First-principles data

Mo3Co3Ni2 in Pmm2; DFT (r2SCAN) (remark: doubtful); unit cell volume: 101.0 Å³; number of atoms in the cell: 8
SrPdS2 in P4/mbm; DFT (r2SCAN); volume of the unit cell: 169.4 Å³; number of atoms in the cell: 8; volume per atom: 21.17 Å³
w-AlN; PBE+D2; cell volume: 42.23 Å³; number of atoms in the cell: 4; volume per atom: 10.56 Å³
LaNiCuSi2 in P4/nmm; DFT (PBEsol); unit cell volume (10 atoms): 161.1 Å³
BaPtO3 in C2/m; DFT (PBEsol); unit cell volume (20 atoms): 301.5 Å³
CaGaSn in P6_3/mmc; DFT (r2SCAN); unit cell volume (12 atoms): 306.8 Å³
defect chalcopyrite HgAl2Te4; DFT-LDA; unit cell volume (Z = 2): 427.4 Å³
Ga4GeSb2Te in I-42m; r2SCAN+rVV10; unit cell volume (Z = 2): 437.8 Å³
InAlPSb in P2_1/m; r2SCAN+SOC; volume of the unit cell: 184.5 Å³; number of atoms in the cell: 8
IrCuZnGa in I-4m2; DFT (r2SCAN); conventional cell volume (8 atoms): 106.2 Å³
TiAuCd3 in P4/nmm; r2SCAN+rVV10; unit cell volume (10 atoms): 192.8 Å³
Zn3STe2 in P3m1; DFT (PBE); cell volume: 159.6 Å³; number of formula units Z: 1
ScGaAl2N4 in Cm; DFT (PBE); unit cell volume (16 atoms): 190.4 Å³; volume per atom: 11.90 Å³
HfTiSi2O8 in I-4m2; DFT-LDA; unit-cell volume: 240.3 Å³; number of atoms in the cell: 24
AgInSiSe4 in I-4; r2SCAN+SOC; volume of the unit cell (Z = 2): 364.7 Å³
Ti4AlGaC2 in P-6m2; PET-OMat-S (machine-learned potential); unit cell volume: 111.3 Å³; number of formula units Z: 1
CdZnTe2 in R3m; PET-OMAD-S (machine-learned potential); cell volume (hexagonal axes, 24 atoms): 745.7 Å³; volume per atom: 31.07 Å³
InGa2AlAs4 in Amm2; PET-MAD-S 1.6 (machine-learned potential); unit cell volume: 387.1 Å³; number of formula units Z: 2; volume per atom: 24.19 Å³
SnHgSeTe in R3m; DFT-LDA; conventional cell volume (hexagonal axes): 359.7 Å³; number of atoms in the cell: 12
tetragonal SrZrO3; rigid-ion Morse (force field); conventional cell volume (20 atoms): 282.4 Å³
CoFe3S4 in I-42m; DFT (r2SCAN); volume of the conventional unit cell: 297.0 Å³; number of atoms in the cell: 16
Be2H2PO3(H2PO2)2(OH) in P1; DFT (PBE); unit cell volume: 328.6 Å³; number of formula units Z: 1
KSrSiO3F in P-6m2; DFT (PBEsol); conventional cell volume: 126.4 Å³; number of atoms in the cell: 7
B3P2N in Cmcm; DFT-LDA; unit-cell volume: 308.2 Å³; number of formula units Z: 4
MgLu3O in Pm-3m; DFT (PBEsol); unit cell volume: 100.5 Å³; number of formula units Z: 1; volume per atom: 20.10 Å³
3R-MoSe2; r2SCAN+rVV10; cell volume (hexagonal axes): 185.8 Å³; number of formula units Z: 3
Cs5BiTaO3 in Cmc21; r2SCAN+rVV10; cell volume V (40 atoms): 1721 Å³
Ba3Ho2P4S16 in Pbcn; DFT-LDA; volume of the unit cell (100 atoms): 2300 Å³
Hf3Ta4TiSi4 in Amm2; DFT (PBEsol); volume of the conventional unit cell (24 atoms): 395.9 Å³
zinc-blende GaAs in F-43m; SevenNet-0 (machine-learned potential); cell volume V (8 atoms): 190.2 Å³
Ge4Te3S in R3m; DFT (PBEsol); volume of the conventional unit cell (hexagonal axes, 24 atoms): 604.8 Å³
CdHgZn2Se4 in Pm; DFT-LDA; unit-cell volume: 194.6 Å³; number of atoms in the cell: 8